Calculations on Pt5Au (space group P4/mmm) with OFR2 yield a calculated bandgap of 0.00 eV.